Simulation summary

Q: What does HSE06 give for N on Te's site in CsHoCdTe3 (Cmcm) (site 8f at 0 0.38 0.54) (remark: 4f levels left out)?
A: The trap level E_t − E_v (−/+) is 0.41 eV and the trap depth E_c − E_t (−/+) is 1.78 eV.

Q: What does r2SCAN give for ScCo2In (No. 51)?
A: The enthalpy of formation is -0.28 eV/atom.

Task: estimate the r2SCAN+U result for KCa2PuO6 (No. 146).
Answer: n(K 3p) per atom summed over filled states 6.0, centre of gravity of the occupied K 3p states with respect to the top of the valence band -11.26 eV, n(Pu 6d) per atom summed over filled states 1.7, centre of gravity of the occupied Pu 6d states with respect to the top of the valence band -2.92 eV, n(Pu 5f) per atom summed over filled states 4.7 and centre of gravity of the occupied Pu 5f states with respect to the top of the valence band -1.62 eV

Q: What does r2SCAN shifted to the HSE06 gap give for MgCdCr4Se8 (F-43m)?
A: The zero-frequency electronic refractive index is 2.88, the electronic dielectric constant is 8.30, the optical constant n at 589 nm is 3.49, the photon energy at which the direct absorption coefficient reaches 1 μm⁻¹ is 1.96 eV, the calculated energy difference ΔE (absorption onset minus band gap) is 0.61 eV and the photon energy at which the direct absorption coefficient reaches 10 μm⁻¹ is 2.34 eV.

Task: estimate the HSE06 result for CeY3Pa4C8 (R-3m).
Answer: mean atomic volume 16.5 Å^3/atom

Task: estimate the r2SCAN result for Gd2PdP2 (No. 194) (remark: the magnetic order is undecided).
Answer: net spin moment 2.84 μ_B/atom

Q: What does r2SCAN give for ZrCoPdIn (No. 216)?
A: The lightness in the CIE L*a*b* color space is 74, the CIELAB a* is -1, the CIELAB yellow-blue coordinate b* is 3 and the C* (CIELAB color) is 3.

Task: estimate the r2SCAN result for CaGd2Cu2Al7 (No. 166).
Answer: absolute value of the nuclear quadrupole coupling constant of gadolinium 88.1 MHz, highest-frequency Gd NQR line 44.0 MHz, V_zz(Cu) -0.86 ×10²¹ V/m², quadrupole asymmetry parameter for copper 0.00, absolute value of the nuclear quadrupole coupling constant of copper 4.60 MHz and highest-frequency Cu NQR line 2.30 MHz

Q: What does r2SCAN give for YS2 (C2/m)?
A: The pressure coefficient dω/dp of the highest optical phonon is 5.6 cm-1/GPa, the Grueneisen coefficient of the highest-lying vibrational mode is 0.81, the γ_min for phonon modes with ω ≥ 50 cm-1 is 0.1 and the bulk modulus is 74 GPa.

Q: What does r2SCAN give for Ir6SiGe (I-42m) (+1.5% uniaxial strain along [001])?
A: The lattice constant a is 5.239 Å, the c is 8.201 Å, the crystallographic density D_x is 18.50 g/cm³, the mean distance to the closest neighbouring atom is 2.491 Å, the d_min(Si–first shell) is 2.439 Å and the longest Si bond length in the first coordination shell is 2.620 Å.

Q: What does r2SCAN+U give for Ca2YMoO6 (No. 12)?
A: The shortest Mo–O bond length is 1.93 Å, the shortest Y–O bond length is 2.20 Å and the shortest Ca–O bond length is 2.37 Å.

Task: estimate the r2SCAN+rVV10 result for CaGeAs2 (No. 122).
Answer: enthalpy of formation -0.60 eV/atom